{"formula": "RuSiZr", "sg": "P4/nmm", "xc": "GAM", "remark": "doubtful: it relaxed to a cell whose proportions differ from the given one's by over 8%", "volume of the unit cell [Å³]": 96.54, "number of atoms in the cell": 6, "volume per atom [Å³]": 16.09}